DFT results

- YTiSi (P4/nmm), neutral Vac_Ti defect, Ti-rich: DFT-r2SCAN unrelaxed formation energy E_f 2.85 eV, total moment difference (final − initial) 1 Bohr magnetons